Simulation summary

r2SCAN+rVV10 predicts that Cd1 Cu2 S8 Sn3 (P4332, No. 212) (spin polarisation off) has a ΔEf of -0.5 eV per atom.
r2SCAN+U+rVV10 shifted to the HSE06 gap predicts that H3 O5 V2 (Cm, No. 8) has a long-wavelength refractive index of 2.22, an ion-clamped dielectric constant of 4.94, a refractive index n (λ = 589 nm) of 2.46, a Δn(λ → ∞) of 0.801, a birefringence at 589 nm of 1.250 and a direct-transition absorption onset at α = 1 × 10⁴ cm⁻¹ of 2.74 eV.